Q: What does DFT-r2SCAN give for monoclinic FePd8Al2 (C2/m)?
A: The states at the Fermi level per eV per atom of its element (Fe 3d) is 1.06, the states at the Fermi level per eV per atom of its element (Pd 4d) is 0.28 and the states at the Fermi level per eV per atom of its element (Al 3p) is 0.32.

Q: What does DFT-r2SCAN give for tetragonal Co5Pt4 (I4/mmm)?
A: The states at the Fermi level per eV per atom of its element (Co 3d) is 0.93 and the states at the Fermi level per eV per atom of its element (Pt 5d) is 0.39.

Q: What does DFT-r2SCAN give for tetragonal Mg4CuGa5 (I4)?
A: The states at the Fermi level per eV per atom of its element (Cu 3d) is 0.060, the states at the Fermi level per eV per atom of its element (Ga 4s) is 0.032 and the states at the Fermi level per eV per atom of its element (Ga 4p) is 0.36.

Task: estimate the r2SCAN+rVV10 result for triclinic ordered TaTe1.5S0.5 (P-1).
Answer: states at the Fermi level per eV per atom of its element (Ta 5d) 0.64, states at the Fermi level per eV per atom of its element (Te 5s) 0.011, states at the Fermi level per eV per atom of its element (Te 5p) 0.22 and states at the Fermi level per eV per atom of its element (S 3p) 0.13

Task: estimate the DFT-r2SCAN result for monoclinic Sc3CSe2 (C2/m).
Answer: states at the Fermi level per eV per atom of its element (Sc 3d) 0.64, states at the Fermi level per eV per atom of its element (C 2p) 0.050 and states at the Fermi level per eV per atom of its element (Se 4p) 0.052

Q: What does DFT-r2SCAN give for tetragonal NiGaS2 (P-4m2)?
A: The states at the Fermi level per eV per atom of its element (Ni 3d) is 0.69, the states at the Fermi level per eV per atom of its element (Ga 4s) is 0.007, the states at the Fermi level per eV per atom of its element (Ga 4p) is 0.018 and the states at the Fermi level per eV per atom of its element (S 3p) is 0.067.

Task: estimate the DFT-r2SCAN result for tetragonal FePdSi (P4/nmm).
Answer: states at the Fermi level per eV per atom of its element (Fe 3d) 0.44, states at the Fermi level per eV per atom of its element (Pd 4d) 0.087 and states at the Fermi level per eV per atom of its element (Si 3p) 0.11

Q: What does DFT-r2SCAN give for orthorhombic CoPt6Zn5 (Immm)?
A: The states at the Fermi level per eV per atom of its element (Co 3d) is 0.54, the states at the Fermi level per eV per atom of its element (Pt 5d) is 0.21 and the states at the Fermi level per eV per atom of its element (Zn 3d) is 0.010.